Task: estimate the r²SCAN result for F10 Rb1 Sc3 in Pmma (remark: has imaginary modes).
Answer: electronic contribution to the dielectric constant 2.34, n 1.53, birefringence Δn 0.034, reflectivity below the band gap 0.044, electronic contribution to the polarizability 14.6 Å³ per formula unit and highest polar LO phonon frequency 649 cm^-1

Task: estimate the r2SCAN+SOC result for holes in CaO2 in C2/c.
Answer: thermopower S with 1e+18 carriers/cm³ at 900 K 871 uV/K, thermopower S with 1e+19 carriers/cm³ at 900 K 672 uV/K, thermopower S with 1e+20 carriers/cm³ at 900 K 474 uV/K and thermopower S with 1e+21 carriers/cm³ at 900 K 278 uV/K

Q: What does r2SCAN+rVV10 give for HgNp2Cl7 in Cmmm?
A: The Np-site μ_spin magnitude (incl. SOC) is 3.14 μB.

Q: What does r²SCAN give for Bi1 Na1 S1 Se1 in R3m?
A: The r²SCAN energy gap without spin-orbit interaction is 1.68 eV.

Task: estimate the r²SCAN result for the (111) facet of Ge7 Ir3 in Im-3m.
Answer: surface energy γ 0.97 J/m^2

Q: What does HSE06+SOC give for As1 Ba1 Mg1 P1 Sr1 in Cmc2_1?
A: The thermopower S (undoped, T = 900 K) is -342 uV/K.

Task: estimate the r2SCAN+rVV10 result for Bi2 N1 P1 Sr6 in P2_1/c.
Answer: formation energy from the elements -1.13 eV per atom

Q: What does r²SCAN give for Ca6 N1 Rh2 in P2_1/c?
A: The elastic stiffness constant C46 is -1.0 GPa.

Q: What does r2SCAN shifted to the HSE06 gap give for Bi1 O4 Ta1 in I4_1/a?
A: The long-wavelength limit of the optical refractive index n_∞ is 2.27, the electronic contribution to the dielectric constant is 5.17, the optical constant n at 589 nm is 2.34, the Δn (long-wavelength limit) is 0.080, the double refraction for 589 nm light is 0.094 and the reciprocal dispersive power is 26.

Q: What does r2SCAN+U give for Cs4CaNi3F12 in R-3m?
A: The V_zz(Ca) is 0.99 ×10²¹ V/m², the Ca quadrupolar asymmetry parameter η_Q is 0.00, the Ca quadrupolar coupling constant C_Q (absolute value) is 0.976 MHz and the highest nuclear quadrupole resonance frequency of calcium is 0.209 MHz.

Q: What does r2SCAN shifted to the HSE06 gap give for Ga5 La3 Nb1 O14 in C2?
A: The calculated absorption onset energy minus bandgap is 0.35 eV, the direct absorption onset at α = 10 μm⁻¹ is 2.27 eV, the α_dir(589 nm) is 0.00 per μm and the ideal solar cell efficiency η (thickness L = 0.5 μm, direct absorption) is 9.2 %.

Task: estimate the r2SCAN+rVV10 result for Pd2 Sb1 Te2 in P6_3/mmc.
Answer: bare Drude plasma energy 4.66 eV, smallest eigenvalue of the unscreened plasma frequency tensor 4.57 eV, lowest plasmon energy ħω_pl 17.25 eV, Q_LSP (−ε′/ε″) at 633 nm 0.36, percentage of solar radiation absorbed by an opaque slab 31 % and light transmittance τ_v of a 10 nm layer 20 %